First-principles data

| Crystal | Space group | Method | Result |
|---|---|---|---|
| La2Cu2S5 | P42/m | HSEsol | conventional cell volume (Z = 2) 386.9 Å³ |
| Ru-Rh-Al compound Ru3RhAl4 | Fmmm | DFT-PBEsol | cell volume 420.6 Å³; number of atoms in the cell 32 |
| Y4Cr2NbSbO14 | P2221 | r²SCAN+U | unit cell volume 530.2 Å³; number of atoms in the cell 44; volume per atom 12.05 Å³ |
| lanthanum tin sulfide La4SnS3 | I4/mmm | DFT-HSE06 | unit cell volume (16 atoms) 446.8 Å³ |